Computed values

[r2SCAN] MgGe2O5 in P-1, no. 2, 600 K: lattice thermal conductivity along the a axis = 4.5 W m-1 K-1, lattice thermal conductivity κl in the b direction = 4.5 W m-1 K-1, κL along c = 4.1 W m-1 K-1
[r2SCAN+rVV10] PrTbYb2S6 in P21/m, no. 11, 300 K: lattice thermal conductivity along the a axis = 3.4 W m-1 K-1, lattice thermal conductivity κl in the b direction = 5.7 W m-1 K-1, κL along c = 4.1 W m-1 K-1
[r2SCAN] Gd6WO12 in R-3, at 300 K: lattice thermal conductivity = 4.0 W m-1 K-1, phonon thermal conductivity of the isotopically pure crystal = 4.0 W m-1 K-1, κ_lat (grain size 100 nm) = 2.7 W m-1 K-1, lattice thermal diffusivity = 1.7 mm²/s, isochoric volumetric heat capacity = 2.38 MJ/(m³ K), anharmonic linewidth/frequency (heat-capacity-weighted, %) = 2.6
[r2SCAN+U] ZnCoSi2O6 in C2/c, no. 15, 600 K: lattice thermal conductivity = 3.3 W m-1 K-1, phonon thermal conductivity of the isotopically pure crystal = 3.3 W m-1 K-1, κ_lat (grain size 100 nm) = 2.8 W m-1 K-1, lattice thermal diffusivity = 1.0 mm²/s, isochoric volumetric heat capacity = 3.30 MJ/(m³ K), anharmonic linewidth/frequency (heat-capacity-weighted, %) = 4.4